P-3m1 Sc2C(01-11) on C2/c NdNbO4(110) by r2SCAN+rVV10 with HSE06 band edges (remark: this method failed a lab check: a barrier's change between two metals on one substrate; 4f levels left out) => n-type barrier height 0.645 eV, p-type barrier height 4.54 eV
RbYIn2Cl6 (R3) by r2SCAN+rVV10 => DOS effective mass md* of the conduction band 3.3 m_0, effective density of states for electrons at T = 300 K 1.5e+20 cm^-3, energy offset of the second conduction band from the first 0.26 eV, valence-band hole effective mass 3.4 m_0, DOS effective mass m*_DOS (holes) 3.5 m_0, effective density of states at the valence band edge at 300 K 1.7e+20 cm^-3